First-principles data

When As1 Ga6 N1 P4 (#146) is calculated with WC (remark: doubtful: it includes the strain energy of another functional's geometry), the formation enthalpy is -0.3 eV atom⁻¹.